DFT results

Within r²SCAN, As2Mg2Ni (P63/mmc) is found to have an unscreened plasma energy of the conduction electrons of 3.45 eV, an unscreened plasma energy (minimum over polarisation directions) of 3.16 eV, a lowest plasmon energy of 16.94 eV, a −ε1/ε2 at 633 nm of 0.30, a percentage of solar radiation absorbed by an opaque slab of 47 % and a VLT (10 nm film) of 45 %. Within r²SCAN, MoIr2Al8 (Immm) is found to have an unscreened plasma energy of the conduction electrons of 2.79 eV, an unscreened plasma energy (minimum over polarisation directions) of 1.36 eV, a lowest plasmon energy of 19.45 eV, a percentage of solar radiation absorbed by an opaque slab of 55 %, a VLT (10 nm film) of 29 % and a spectral width of the hyperbolic regime of 0.21 eV. HfZrCTe (R3m) was studied in r²SCAN, where its unscreened plasma energy of the conduction electrons equals 2.58 eV, its unscreened plasma energy (minimum over polarisation directions) equals 2.13 eV, its lowest plasmon energy equals 19.17 eV, its percentage of solar radiation absorbed by an opaque slab equals 53 %, its VLT (10 nm film) equals 34 % and its spectral width of the hyperbolic regime equals 0.00 eV. Rh9Ir2Pt (P4/mmm) was studied in r²SCAN, where its unscreened plasma energy of the conduction electrons equals 7.89 eV, its unscreened plasma energy (minimum over polarisation directions) equals 7.14 eV, its lowest plasmon energy equals 9.05 eV, its −ε1/ε2 at 633 nm equals 1.1, its percentage of solar radiation absorbed by an opaque slab equals 17 % and its VLT (10 nm film) equals 10 %. Within r²SCAN, Ga6Al5 (C2/m) is found to have an unscreened plasma energy of the conduction electrons of 8.21 eV, an unscreened plasma energy (minimum over polarisation directions) of 6.90 eV, a lowest plasmon energy of 14.37 eV, a −ε1/ε2 at 633 nm of 1.4, a percentage of solar radiation absorbed by an opaque slab of 13 % and a VLT (10 nm film) of 8 %. Within r²SCAN, BCu2Ir3Mg3 (P-62m) is found to have an unscreened plasma energy of the conduction electrons of 4.10 eV, an unscreened plasma energy (minimum over polarisation directions) of 3.59 eV, a lowest plasmon energy of 8.16 eV, a percentage of solar radiation absorbed by an opaque slab of 44 %, a VLT (10 nm film) of 31 % and a spectral width of the hyperbolic regime of 0.00 eV. Within r²SCAN, Y3Zr2NbN6 (C2/m) is found to have an unscreened plasma energy of the conduction electrons of 4.81 eV, an unscreened plasma energy (minimum over polarisation directions) of 4.38 eV, a lowest plasmon energy of 14.11 eV, a −ε1/ε2 at 633 nm of 1.9, a percentage of solar radiation absorbed by an opaque slab of 37 % and a VLT (10 nm film) of 72 %. Within r²SCAN, N2PSnTi4 (P-6m2) is found to have an unscreened plasma energy of the conduction electrons of 3.86 eV, an unscreened plasma energy (minimum over polarisation directions) of 2.32 eV, a lowest plasmon energy of 16.64 eV, a −ε1/ε2 at 633 nm of 0.08, a percentage of solar radiation absorbed by an opaque slab of 43 % and a VLT (10 nm film) of 24 %. Within r²SCAN, MgAlB4 (Pbam) is found to have an unscreened plasma energy of the conduction electrons of 5.16 eV, an unscreened plasma energy (minimum over polarisation directions) of 3.19 eV, a lowest plasmon energy of 2.56 eV, an interband absorption edge of 3.38 eV, a width Δ(ħω) of the transparency band above the plasmon of 0.82 eV and a percentage of solar radiation absorbed by an opaque slab of 45 %. CaMg5 (P6/mmm) was studied in r²SCAN, where its unscreened plasma energy of the conduction electrons equals 5.20 eV, its unscreened plasma energy (minimum over polarisation directions) equals 5.02 eV, its lowest plasmon energy equals 10.13 eV, its −ε1/ε2 at 633 nm equals 1.3, its percentage of solar radiation absorbed by an opaque slab equals 22 % and its VLT (10 nm film) equals 27 %. LaNi4Sn12 (Im-3) was studied in r²SCAN, where its unscreened plasma energy of the conduction electrons equals 3.45 eV, its lowest plasmon energy equals 14.16 eV, its −ε1/ε2 at 633 nm equals 0.19, its percentage of solar radiation absorbed by an opaque slab equals 33 %, its VLT (10 nm film) equals 13 % and its ⟨ε2^inter⟩ (800–2500 nm) equals 55. Within r²SCAN+U, Fe2O9Sr3Ti (P4/mmm) is found to have an unscreened plasma energy of the conduction electrons of 2.23 eV, an unscreened plasma energy (minimum over polarisation directions) of 1.22 eV, a percentage of solar radiation absorbed by an opaque slab of 73 %, a VLT (10 nm film) of 70 %, a spectral width of the hyperbolic regime of 0.00 eV and a ⟨ε2^inter⟩ (800–2500 nm) of 6.5. Within r²SCAN, Bi2CSc4 (I4/mmm) is found to have an unscreened plasma energy of the conduction electrons of 2.56 eV, an unscreened plasma energy (minimum over polarisation directions) of 1.99 eV, a lowest plasmon energy of 15.01 eV, a percentage of solar radiation absorbed by an opaque slab of 57 %, a VLT (10 nm film) of 40 % and a spectral width of the hyperbolic regime of 0.00 eV. Au2Ca5 (C2/c) was studied in r²SCAN, where its unscreened plasma energy of the conduction electrons equals 2.96 eV, its unscreened plasma energy (minimum over polarisation directions) equals 2.84 eV, its lowest plasmon energy equals 3.92 eV, its width Δ(ħω) of the transparency band above the plasmon equals 0.00 eV, its −ε1/ε2 at 633 nm equals 0.89 and its percentage of solar radiation absorbed by an opaque slab equals 31 %. Zr2Fe2Ga (P4/mbm) was studied in r²SCAN, where its unscreened plasma energy of the conduction electrons equals 3.62 eV, its unscreened plasma energy (minimum over polarisation directions) equals 3.19 eV, its lowest plasmon energy equals 16.17 eV, its percentage of solar radiation absorbed by an opaque slab equals 41 %, its VLT (10 nm film) equals 19 % and its spectral width of the hyperbolic regime equals 0.00 eV. Within r²SCAN, Ge2Mg7Pt (P3m1) is found to have an unscreened plasma energy of the conduction electrons of 3.61 eV, an unscreened plasma energy (minimum over polarisation directions) of 3.34 eV, a lowest plasmon energy of 13.32 eV, a percentage of solar radiation absorbed by an opaque slab of 51 %, a VLT (10 nm film) of 21 % and a spectral width of the hyperbolic regime of 0.00 eV. Within r²SCAN, CaMgZn10 (Pmmm) is found to have an unscreened plasma energy of the conduction electrons of 5.94 eV, an unscreened plasma energy (minimum over polarisation directions) of 5.41 eV, a lowest plasmon energy of 11.71 eV, a −ε1/ε2 at 633 nm of 0.38, a percentage of solar radiation absorbed by an opaque slab of 27 % and a VLT (10 nm film) of 16 %. Ga2La5Ni (Pbam) was studied in r²SCAN, where its unscreened plasma energy of the conduction electrons equals 1.89 eV, its unscreened plasma energy (minimum over polarisation directions) equals 1.57 eV, its lowest plasmon energy equals 11.85 eV, its −ε1/ε2 at 633 nm equals 0.21, its percentage of solar radiation absorbed by an opaque slab equals 39 % and its VLT (10 nm film) equals 23 %. Within r²SCAN, Nb4RhTa3 (P4/mmm) is found to have an unscreened plasma energy of the conduction electrons of 5.89 eV, an unscreened plasma energy (minimum over polarisation directions) of 4.65 eV, a lowest plasmon energy of 21.52 eV, a −ε1/ε2 at 633 nm of 0.52, a percentage of solar radiation absorbed by an opaque slab of 31 % and a VLT (10 nm film) of 22 %. Within r²SCAN, Zr6FeSi2 (P-62m) is found to have an unscreened plasma energy of the conduction electrons of 2.86 eV, an unscreened plasma energy (minimum over polarisation directions) of 2.31 eV, a lowest plasmon energy of 17.02 eV, a −ε1/ε2 at 633 nm of 0.04, a percentage of solar radiation absorbed by an opaque slab of 42 % and a VLT (10 nm film) of 24 %. Within r²SCAN, CaLaZn4 (Immm) is found to have an unscreened plasma energy of the conduction electrons of 3.94 eV, an unscreened plasma energy (minimum over polarisation directions) of 3.36 eV, a lowest plasmon energy of 3.47 eV, a width Δ(ħω) of the transparency band above the plasmon of 0.00 eV, a −ε1/ε2 at 633 nm of 1.0 and a percentage of solar radiation absorbed by an opaque slab of 30 %. Within r²SCAN+rVV10, As4Te3 (R-3m) is found to have an unscreened plasma energy of the conduction electrons of 1.58 eV, an unscreened plasma energy (minimum over polarisation directions) of 0.95 eV, a lowest plasmon energy of 18.22 eV, a −ε1/ε2 at 633 nm of 0.37, a percentage of solar radiation absorbed by an opaque slab of 26 % and a VLT (10 nm film) of 7 %. Within r²SCAN, Ga2Sn (I4/mmm) is found to have an unscreened plasma energy of the conduction electrons of 11.39 eV, an unscreened plasma energy (minimum over polarisation directions) of 10.14 eV, a lowest plasmon energy of 13.50 eV, a −ε1/ε2 at 633 nm of 2.5, a percentage of solar radiation absorbed by an opaque slab of 9 % and a VLT (10 nm film) of 9 %. Within r²SCAN, AlCuRhSc (F-43m) is found to have an unscreened plasma energy of the conduction electrons of 5.52 eV, a lowest plasmon energy of 15.18 eV, a −ε1/ε2 at 633 nm of 0.46, a percentage of solar radiation absorbed by an opaque slab of 41 %, a VLT (10 nm film) of 49 % and a ⟨ε2^inter⟩ (800–2500 nm) of 30. LaMgAgAu (F-43m) was studied in r²SCAN, where its unscreened plasma energy of the conduction electrons equals 5.04 eV, its lowest plasmon energy equals 11.42 eV, its −ε1/ε2 at 633 nm equals 0.97, its percentage of solar radiation absorbed by an opaque slab equals 37 %, its VLT (10 nm film) equals 44 % and its ⟨ε2^inter⟩ (800–2500 nm) equals 28. Within r²SCAN+rVV10, Ag4Cl7Rb (Immm) is found to have an unscreened plasma energy of the conduction electrons of 2.67 eV, an unscreened plasma energy (minimum over polarisation directions) of 0.22 eV, a lowest plasmon energy of 1.98 eV, a width Δ(ħω) of the transparency band above the plasmon of 2.93 eV, a −ε1/ε2 at 633 nm of 0.01 and a percentage of solar radiation absorbed by an opaque slab of 58 %. Sc2ZrNiAu2Al3 (Amm2) was studied in r²SCAN, where its unscreened plasma energy of the conduction electrons equals 3.29 eV, its unscreened plasma energy (minimum over polarisation directions) equals 2.46 eV, its lowest plasmon energy equals 14.00 eV, its −ε1/ε2 at 633 nm equals 0.01, its percentage of solar radiation absorbed by an opaque slab equals 43 % and its VLT (10 nm film) equals 25 %. CaLaPd4Sn2 (P-6m2) was studied in r²SCAN, where its unscreened plasma energy of the conduction electrons equals 5.36 eV, its unscreened plasma energy (minimum over polarisation directions) equals 4.22 eV, its lowest plasmon energy equals 11.41 eV, its −ε1/ε2 at 633 nm equals 0.42, its percentage of solar radiation absorbed by an opaque slab equals 41 % and its VLT (10 nm film) equals 48 %. LaPt2Sr (P4/mmm) was studied in r²SCAN, where its unscreened plasma energy of the conduction electrons equals 4.84 eV, its unscreened plasma energy (minimum over polarisation directions) equals 4.73 eV, its lowest plasmon energy equals 10.66 eV, its percentage of solar radiation absorbed by an opaque slab equals 48 %, its VLT (10 nm film) equals 27 % and its spectral width of the hyperbolic regime equals 0.00 eV. Au8Mg2Sb (C2/m) was studied in r²SCAN, where its unscreened plasma energy of the conduction electrons equals 5.42 eV, its unscreened plasma energy (minimum over polarisation directions) equals 5.17 eV, its −ε1/ε2 at 633 nm equals 0.93, its percentage of solar radiation absorbed by an opaque slab equals 26 %, its VLT (10 nm film) equals 23 % and its spectral width of the hyperbolic regime equals 0.00 eV. Ga5MgRu (P4/mmm) was studied in r²SCAN, where its unscreened plasma energy of the conduction electrons equals 4.71 eV, its unscreened plasma energy (minimum over polarisation directions) equals 4.58 eV, its lowest plasmon energy equals 14.81 eV, its −ε1/ε2 at 633 nm equals 0.07, its percentage of solar radiation absorbed by an opaque slab equals 38 % and its VLT (10 nm film) equals 17 %. Ga3Ge4NiSr2 (P-4m2) was studied in r²SCAN, where its unscreened plasma energy of the conduction electrons equals 4.48 eV, its unscreened plasma energy (minimum over polarisation directions) equals 1.25 eV, its lowest plasmon energy equals 13.82 eV, its −ε1/ε2 at 633 nm equals 0.19, its percentage of solar radiation absorbed by an opaque slab equals 39 % and its VLT (10 nm film) equals 28 %.